thiospinel copper cobalt sulfide by CHGNet 0.3.0 (machine-learned potential) -> conventional cell volume 855.7 Å³, number of atoms in the cell 56
hcp zinc [P6_3/mmc] by GGA-PBEsol -> conventional cell volume 28.40 Å³, number of atoms in the cell 2, volume per atom 14.20 Å³
Mg5Y3 [I4/mmm] by r2SCAN meta-GGA -> unit cell volume 419.2 Å³, number of formula units Z 2
rhombohedral TlInF6 [R-3] by GGA-PBEsol -> cell volume (hexagonal axes, 24 atoms) 374.9 Å³
orthorhombic Sr2Te5F2 [Cmcm] by rev-vdW-DF2 -> volume of the conventional unit cell (36 atoms) 1026 Å³
orthorhombic YCuHf2N4 [Cmcm] by PET-OMAD-S (machine-learned potential) -> conventional cell volume 374.6 Å³, number of atoms in the cell 32
La23FeAl72 [P-6m2] by r2SCAN meta-GGA -> conventional cell volume (Z = 1) 2126 Å³
hexagonal CsCoBr3 [P6_3/mmc] by r²SCAN+U+rVV10 -> volume of the unit cell 305.0 Å³, number of formula units Z 2
monoclinic LaAuO3 [C2/m] by HSE06 hybrid DFT -> unit-cell volume (20 atoms) 305.2 Å³, volume per atom 15.26 Å³
Ba2Ca2SbBiS [I4mm] by DFT-LDA -> unit cell volume (14 atoms) 469.8 Å³
monoclinic InAl2NP2 [Cm] by SevenNet-0 (machine-learned potential) -> cell volume V (12 atoms) 219.8 Å³, volume per atom 18.31 Å³
LaCrIr [P21] by GGA-PBE -> unit cell volume (12 atoms) 275.5 Å³
orthorhombic Cs2LiTaO4 [Fddd] by r²SCANh -> volume of the conventional unit cell (64 atoms) 1381 Å³
monoclinic CoNi2B3 [C2/m] by MACE-MPA-0 (machine-learned potential) -> conventional cell volume (24 atoms) 189.7 Å³
wurtzite gallium arsenide [P6_3mc] by PET-MAD-S 1.6+D3(BJ) (machine-learned potential) -> unit-cell volume (4 atoms) 89.85 Å³
tetragonal W2Ga5 [P4/mbm] by PET-MAD-S 1.6 (machine-learned potential) -> volume of the unit cell (14 atoms) 222.3 Å³, volume per atom 15.88 Å³